Computed values

With r2SCAN+rVV10 shifted to the HSE06 gap, we obtain for LiAgAl2Te4 (space group I-4, no. 82) a direct absorption onset at α = 1 μm⁻¹ of 2.90 eV, a computed optical absorption onset relative to Eg of 0.11 eV, a direct absorption onset at α = 10 μm⁻¹ of 3.37 eV, an optical absorption coefficient for vertical transitions at a wavelength of 589 nm of 0.00 per μm and a theoretical maximum power conversion efficiency of a 0.5 μm thick solar cell from direct absorption of 6.0 %. With r2SCAN+rVV10 shifted to the HSE06 gap, we obtain for C12H36Br8N6O2Pd3 (space group P-1) a direct absorption onset at α = 1 μm⁻¹ of 3.15 eV, a computed optical absorption onset relative to Eg of 0.12 eV, a direct absorption onset at α = 10 μm⁻¹ of 3.97 eV, an optical absorption coefficient for vertical transitions at a wavelength of 589 nm of 0.00 per μm and a theoretical maximum power conversion efficiency of a 0.5 μm thick solar cell from direct absorption of 3.2 %. Calculations on C4H16Br3CeO4 (space group P-1, no. 2) with r2SCAN+rVV10 shifted to the HSE06 gap yield a direct absorption onset at α = 1 μm⁻¹ of 6.70 eV, a computed optical absorption onset relative to Eg of 2.03 eV, a direct absorption onset at α = 10 μm⁻¹ of 7.68 eV, an optical absorption coefficient for vertical transitions at a wavelength of 589 nm of 0.00 per μm and a theoretical maximum power conversion efficiency of a 0.5 μm thick solar cell from direct absorption of 0.0 %. Calculations on Rb4CeTb3S8 (space group R-3m, no. 166) with r2SCAN+rVV10 shifted to the HSE06 gap (remark: 4f levels left out) yield a direct absorption onset at α = 1 μm⁻¹ of 5.22 eV, a computed optical absorption onset relative to Eg of 2.40 eV, a direct absorption onset at α = 10 μm⁻¹ of 5.41 eV, an optical absorption coefficient for vertical transitions at a wavelength of 589 nm of 0.00 per μm and a theoretical maximum power conversion efficiency of a 0.5 μm thick solar cell from direct absorption of 2.7 %. With r2SCAN shifted to the HSE06 gap, we obtain for KNd(SO4)2 (space group P-1) (remark: 4f levels left out) a direct absorption onset at α = 1 μm⁻¹ of 7.60 eV, a computed optical absorption onset relative to Eg of 0.08 eV, a direct absorption onset at α = 10 μm⁻¹ of 7.82 eV, an optical absorption coefficient for vertical transitions at a wavelength of 589 nm of 0.00 per μm and a theoretical maximum power conversion efficiency of a 0.5 μm thick solar cell from direct absorption of 0.0 %. Calculations on Cs3Bi2F9 (space group P321) with r2SCAN shifted to the HSE06 gap+SOC yield a direct absorption onset at α = 1 μm⁻¹ of 4.73 eV, a computed optical absorption onset relative to Eg of 0.04 eV, a direct absorption onset at α = 10 μm⁻¹ of 5.25 eV, an optical absorption coefficient for vertical transitions at a wavelength of 589 nm of 0.00 per μm and a theoretical maximum power conversion efficiency of a 0.5 μm thick solar cell from direct absorption of 0.0 %. With r2SCAN+U shifted to the HSE06 gap, we obtain for MgMnF6 (space group R-3, no. 148) a direct absorption onset at α = 1 μm⁻¹ of 5.39 eV, a computed optical absorption onset relative to Eg of 0.20 eV, a direct absorption onset at α = 10 μm⁻¹ of 6.05 eV, an optical absorption coefficient for vertical transitions at a wavelength of 589 nm of 0.00 per μm and a theoretical maximum power conversion efficiency of a 0.5 μm thick solar cell from direct absorption of 0.0 %. Calculations on Ta12MoO33 (space group C2, no. 5) with r2SCAN shifted to the HSE06 gap yield a direct absorption onset at α = 1 μm⁻¹ of 4.76 eV, a computed optical absorption onset relative to Eg of 1.03 eV, a direct absorption onset at α = 10 μm⁻¹ of 5.14 eV, an optical absorption coefficient for vertical transitions at a wavelength of 589 nm of 0.00 per μm and a theoretical maximum power conversion efficiency of a 0.5 μm thick solar cell from direct absorption of 0.0 %. Calculations on K2NpBr2Cl4 (space group C2/m, no. 12) with r2SCAN+rVV10 shifted to the HSE06 gap yield a direct absorption onset at α = 1 μm⁻¹ of 3.54 eV, a computed optical absorption onset relative to Eg of 0.16 eV, a direct absorption onset at α = 10 μm⁻¹ of 4.59 eV, an optical absorption coefficient for vertical transitions at a wavelength of 589 nm of 0.00 per μm and a theoretical maximum power conversion efficiency of a 0.5 μm thick solar cell from direct absorption of 0.7 %. With r2SCAN+U shifted to the HSE06 gap, we obtain for Ba2VOF6 (space group Cc) a direct absorption onset at α = 1 μm⁻¹ of 5.82 eV, a computed optical absorption onset relative to Eg of 2.30 eV, a direct absorption onset at α = 10 μm⁻¹ of 6.14 eV, an optical absorption coefficient for vertical transitions at a wavelength of 589 nm of 0.00 per μm and a theoretical maximum power conversion efficiency of a 0.5 μm thick solar cell from direct absorption of 0.1 %. With r2SCAN shifted to the HSE06 gap, we obtain for Y(SeO3)Cl (space group Pnma, no. 62) a direct absorption onset at α = 1 μm⁻¹ of 6.10 eV, a computed optical absorption onset relative to Eg of 0.08 eV, a direct absorption onset at α = 10 μm⁻¹ of 6.12 eV, an optical absorption coefficient for vertical transitions at a wavelength of 589 nm of 0.00 per μm and a theoretical maximum power conversion efficiency of a 0.5 μm thick solar cell from direct absorption of 0.0 %. Calculations on BaSrB2O5 (space group P2_1/c, no. 14) with r2SCAN shifted to the HSE06 gap yield a direct absorption onset at α = 1 μm⁻¹ of 6.60 eV, a computed optical absorption onset relative to Eg of 0.55 eV, a direct absorption onset at α = 10 μm⁻¹ of 7.48 eV, an optical absorption coefficient for vertical transitions at a wavelength of 589 nm of 0.00 per μm and a theoretical maximum power conversion efficiency of a 0.5 μm thick solar cell from direct absorption of 0.0 %. Calculations on FrAlH4 (space group I4_1/amd, no. 141) with r2SCAN shifted to the HSE06 gap yield a direct absorption onset at α = 1 μm⁻¹ of 5.89 eV, a computed optical absorption onset relative to Eg of 0.37 eV, a direct absorption onset at α = 10 μm⁻¹ of 6.54 eV, an optical absorption coefficient for vertical transitions at a wavelength of 589 nm of 0.00 per μm and a theoretical maximum power conversion efficiency of a 0.5 μm thick solar cell from direct absorption of 0.0 %. With r2SCAN shifted to the HSE06 gap, we obtain for Ga7BN8 (space group Cm, no. 8) a direct absorption onset at α = 1 μm⁻¹ of 3.42 eV, a computed optical absorption onset relative to Eg of 0.02 eV, a direct absorption onset at α = 10 μm⁻¹ of 4.54 eV, an optical absorption coefficient for vertical transitions at a wavelength of 589 nm of 0.00 per μm and a theoretical maximum power conversion efficiency of a 0.5 μm thick solar cell from direct absorption of 1.6 %. With r2SCAN+rVV10 shifted to the HSE06 gap, we obtain for C11H11NO4 (space group P-1) a direct absorption onset at α = 1 μm⁻¹ of 3.01 eV, a computed optical absorption onset relative to Eg of 0.01 eV, a direct absorption onset at α = 10 μm⁻¹ of 3.64 eV, an optical absorption coefficient for vertical transitions at a wavelength of 589 nm of 0.00 per μm and a theoretical maximum power conversion efficiency of a 0.5 μm thick solar cell from direct absorption of 4.3 %. Calculations on potassium hexafluorocuprate(III) (space group P2_1/c, no. 14) with r2SCAN shifted to the HSE06 gap yield a direct absorption onset at α = 1 μm⁻¹ of 4.38 eV, a computed optical absorption onset relative to Eg of 0.01 eV, a direct absorption onset at α = 10 μm⁻¹ of 4.42 eV, an optical absorption coefficient for vertical transitions at a wavelength of 589 nm of 0.00 per μm and a theoretical maximum power conversion efficiency of a 0.5 μm thick solar cell from direct absorption of 0.0 %. Calculations on C15H20O3 (space group P-1, no. 2) with r2SCAN+rVV10 shifted to the HSE06 gap yield a direct absorption onset at α = 1 μm⁻¹ of 5.29 eV, a computed optical absorption onset relative to Eg of 0.04 eV, a direct absorption onset at α = 10 μm⁻¹ of 5.31 eV, an optical absorption coefficient for vertical transitions at a wavelength of 589 nm of 0.00 per μm and a theoretical maximum power conversion efficiency of a 0.5 μm thick solar cell from direct absorption of 0.0 %. With r2SCAN shifted to the HSE06 gap, we obtain for AgIn(BF4)2 (space group P-3) a direct absorption onset at α = 1 μm⁻¹ of 6.38 eV, a computed optical absorption onset relative to Eg of 1.38 eV, a direct absorption onset at α = 10 μm⁻¹ of 6.55 eV, an optical absorption coefficient for vertical transitions at a wavelength of 589 nm of 0.00 per μm and a theoretical maximum power conversion efficiency of a 0.5 μm thick solar cell from direct absorption of 0.0 %. With r2SCAN shifted to the HSE06 gap, we obtain for Pb2SnF8 (space group C2/m, no. 12) a direct absorption onset at α = 1 μm⁻¹ of 5.69 eV, a computed optical absorption onset relative to Eg of 0.25 eV, a direct absorption onset at α = 10 μm⁻¹ of 5.97 eV, an optical absorption coefficient for vertical transitions at a wavelength of 589 nm of 0.00 per μm and a theoretical maximum power conversion efficiency of a 0.5 μm thick solar cell from direct absorption of 0.0 %. Calculations on C11H16Cl3N3OV (space group P2_1, no. 4) with r2SCAN+rVV10 shifted to the HSE06 gap yield a direct absorption onset at α = 1 μm⁻¹ of 5.30 eV, a computed optical absorption onset relative to Eg of 1.16 eV, a direct absorption onset at α = 10 μm⁻¹ of 6.09 eV, an optical absorption coefficient for vertical transitions at a wavelength of 589 nm of 0.00 per μm and a theoretical maximum power conversion efficiency of a 0.5 μm thick solar cell from direct absorption of 0.0 %. With r2SCAN shifted to the HSE06 gap, we obtain for CsCaPdF6 (space group Imma, no. 74) a direct absorption onset at α = 1 μm⁻¹ of 3.16 eV, a computed optical absorption onset relative to Eg of 0.01 eV, a direct absorption onset at α = 10 μm⁻¹ of 3.18 eV, an optical absorption coefficient for vertical transitions at a wavelength of 589 nm of 0.00 per μm and a theoretical maximum power conversion efficiency of a 0.5 μm thick solar cell from direct absorption of 3.0 %. Calculations on calcium tellurate (space group Pbcn, no. 60) with r2SCAN shifted to the HSE06 gap yield a direct absorption onset at α = 1 μm⁻¹ of 4.83 eV, a computed optical absorption onset relative to Eg of 0.48 eV, a direct absorption onset at α = 10 μm⁻¹ of 5.31 eV, an optical absorption coefficient for vertical transitions at a wavelength of 589 nm of 0.00 per μm and a theoretical maximum power conversion efficiency of a 0.5 μm thick solar cell from direct absorption of 0.0 %. With r2SCAN shifted to the HSE06 gap, we obtain for NpO(SO4) (space group C2/c, no. 15) a direct absorption onset at α = 1 μm⁻¹ of 3.33 eV, a computed optical absorption onset relative to Eg of 0.44 eV, a direct absorption onset at α = 10 μm⁻¹ of 3.57 eV, an optical absorption coefficient for vertical transitions at a wavelength of 589 nm of 0.00 per μm and a theoretical maximum power conversion efficiency of a 0.5 μm thick solar cell from direct absorption of 3.0 %. Calculations on Ca3Mg2Fe(CO3)6 (space group P-1) with r2SCAN+U shifted to the HSE06 gap yield a direct absorption onset at α = 1 μm⁻¹ of 5.38 eV, a computed optical absorption onset relative to Eg of 1.26 eV, a direct absorption onset at α = 10 μm⁻¹ of 6.86 eV, an optical absorption coefficient for vertical transitions at a wavelength of 589 nm of 0.00 per μm and a theoretical maximum power conversion efficiency of a 0.5 μm thick solar cell from direct absorption of 0.0 %. Calculations on TlCeIn2Br6 (space group R3, no. 146) with r2SCAN+U shifted to the HSE06 gap yield a direct absorption onset at α = 1 μm⁻¹ of 4.35 eV, a computed optical absorption onset relative to Eg of 0.50 eV, a direct absorption onset at α = 10 μm⁻¹ of 5.51 eV, an optical absorption coefficient for vertical transitions at a wavelength of 589 nm of 0.00 per μm and a theoretical maximum power conversion efficiency of a 0.5 μm thick solar cell from direct absorption of 0.0 %. Calculations on Sr(BH4)2 (space group Pbcn) with r2SCAN shifted to the HSE06 gap yield a direct absorption onset at α = 1 μm⁻¹ of 7.46 eV, a computed optical absorption onset relative to Eg of 0.34 eV, a direct absorption onset at α = 10 μm⁻¹ of 7.67 eV, an optical absorption coefficient for vertical transitions at a wavelength of 589 nm of 0.00 per μm and a theoretical maximum power conversion efficiency of a 0.5 μm thick solar cell from direct absorption of 0.0 %. Calculations on Li2MgSnBr6 (space group R3, no. 146) with r2SCAN+rVV10 shifted to the HSE06 gap yield a direct absorption onset at α = 1 μm⁻¹ of 4.00 eV, a computed optical absorption onset relative to Eg of 0.05 eV, a direct absorption onset at α = 10 μm⁻¹ of 4.18 eV, an optical absorption coefficient for vertical transitions at a wavelength of 589 nm of 0.00 per μm and a theoretical maximum power conversion efficiency of a 0.5 μm thick solar cell from direct absorption of 0.0 %. With r2SCAN shifted to the HSE06 gap, we obtain for scheelite lutetium niobate a direct absorption onset at α = 1 μm⁻¹ of 5.55 eV, a computed optical absorption onset relative to Eg of 0.20 eV, a direct absorption onset at α = 10 μm⁻¹ of 5.73 eV, an optical absorption coefficient for vertical transitions at a wavelength of 589 nm of 0.00 per μm and a theoretical maximum power conversion efficiency of a 0.5 μm thick solar cell from direct absorption of 0.0 %. Calculations on K3GdCl6 (space group R-3, no. 148) with r2SCAN+rVV10 shifted to the HSE06 gap yield a direct absorption onset at α = 1 μm⁻¹ of 6.64 eV, a computed optical absorption onset relative to Eg of 0.04 eV, a direct absorption onset at α = 10 μm⁻¹ of 6.70 eV, an optical absorption coefficient for vertical transitions at a wavelength of 589 nm of 0.00 per μm and a theoretical maximum power conversion efficiency of a 0.5 μm thick solar cell from direct absorption of 0.0 %. With r2SCAN+rVV10 shifted to the HSE06 gap, we obtain for Rb2Ge2S5 (space group C2/c) a direct absorption onset at α = 1 μm⁻¹ of 3.74 eV, a computed optical absorption onset relative to Eg of 0.16 eV, a direct absorption onset at α = 10 μm⁻¹ of 3.98 eV, an optical absorption coefficient for vertical transitions at a wavelength of 589 nm of 0.00 per μm and a theoretical maximum power conversion efficiency of a 0.5 μm thick solar cell from direct absorption of 0.4 %. With r2SCAN+rVV10 shifted to the HSE06 gap, we obtain for C12H12N2O2S2Zn (space group Fdd2, no. 43) a direct absorption onset at α = 1 μm⁻¹ of 3.09 eV, a computed optical absorption onset relative to Eg of 0.00 eV, a direct absorption onset at α = 10 μm⁻¹ of 3.17 eV, an optical absorption coefficient for vertical transitions at a wavelength of 589 nm of 0.00 per μm and a theoretical maximum power conversion efficiency of a 0.5 μm thick solar cell from direct absorption of 3.6 %. With r2SCAN+rVV10 shifted to the HSE06 gap, we obtain for C10H20Cl3NbO2 (space group P-1, no. 2) a direct absorption onset at α = 1 μm⁻¹ of 4.16 eV, a computed optical absorption onset relative to Eg of 0.78 eV, a direct absorption onset at α = 10 μm⁻¹ of 4.98 eV, an optical absorption coefficient for vertical transitions at a wavelength of 589 nm of 0.00 per μm and a theoretical maximum power conversion efficiency of a 0.5 μm thick solar cell from direct absorption of 0.2 %.